Computed values

| Compound | Space group | Functional | Remark | Result |
|---|---|---|---|---|
| CaZn2As2 | P-3m1, #164 | HSE06+SOC | - | Seebeck coefficient S (undoped, DOS scattering, 600 K) 478 uV/K; Seebeck coefficient S (undoped, DOS scattering, 900 K) 266 uV/K |
| Bi2CuScS5 | Cmc21, #36 | r²SCAN+SOC | The undoped crystal's own electrons and holes change the coefficient by 10 μV/K or more up to 10¹⁸ per cm³ at 600 K and up to 10¹⁹ at 900 K, and the second set's often at heavier doping and lower temperature too. Those values, of which some even have their sign reversed, hang on the gap, and on giving electrons and holes the same relaxation time. r2SCAN usually makes a gap too narrow | Seebeck coefficient S (undoped, DOS scattering, 600 K) -401 uV/K; Seebeck coefficient S (undoped, DOS scattering, 900 K) -239 uV/K |
| CuScSeS | C2/m | HSE06+SOC | - | Seebeck coefficient S (undoped, DOS scattering, 900 K) 751 uV/K |
| skutterudite CoP3 | - | HSE06+SOC | - | Seebeck coefficient S (undoped, DOS scattering, 300 K) 316 uV/K; Seebeck coefficient S (undoped, DOS scattering, 600 K) 190 uV/K; Seebeck coefficient S (undoped, DOS scattering, 900 K) 144 uV/K |
| Sr2HfS4 | Pbam, #55 | r²SCAN+SOC | - | Seebeck coefficient S (undoped, DOS scattering, 900 K) -187 uV/K |
| Ag2TeS | Cmc21 | r²SCAN+SOC | The undoped crystal's own electrons and holes change the coefficient by 10 μV/K or more up to 10²⁰ per cm³ at 300 K, up to 10²⁰ at 600 K and up to 10²¹ at 900 K, and the second set's often at heavier doping and lower temperature too. Those values, of which some even have their sign reversed, hang on the overlap, and on giving electrons and holes the same relaxation time. r2SCAN can close a real gap. HSE06 gives these bands no gap | Seebeck coefficient S (undoped, DOS scattering, 300 K) -5 uV/K; Seebeck coefficient S (undoped, DOS scattering, 600 K) -9 uV/K; Seebeck coefficient S (undoped, DOS scattering, 900 K) -12 uV/K |
| SrCaZnN2 | I4mm, #107 | r²SCAN+SOC | The undoped crystal's own electrons and holes change the coefficient by 10 μV/K or more up to 10¹⁸ per cm³ at 900 K, and the second set's often at heavier doping and lower temperature too. Those values hang on the gap, and on giving electrons and holes the same relaxation time. r2SCAN usually makes a gap too narrow. HSE06 gives these bands a gap of 1.68 eV | Seebeck coefficient S (undoped, DOS scattering, 600 K) -125 uV/K; Seebeck coefficient S (undoped, DOS scattering, 900 K) 76 uV/K |
| SrCdBi2 | I4/mmm, #139 | r²SCAN+SOC | The undoped crystal's own electrons and holes change the coefficient by 10 μV/K or more up to 10²⁰ per cm³ at 300 K, up to 10²¹ at 600 K and up to 10²¹ at 900 K, and the second set's often at heavier doping and lower temperature too. Those values, of which some even have their sign reversed, hang on the overlap, and on giving electrons and holes the same relaxation time. r2SCAN can close a real gap. HSE06 gives these bands no gap | Seebeck coefficient S (undoped, DOS scattering, 300 K) -105 uV/K; Seebeck coefficient S (undoped, DOS scattering, 600 K) -116 uV/K; Seebeck coefficient S (undoped, DOS scattering, 900 K) -110 uV/K |